Calculated properties

SnIn4Br6 in P4/mnc, tetragonal | r²SCAN+rVV10 | minimum Sn–Br interatomic distance 2.90 Å | minimum In–Br interatomic distance 3.24 Å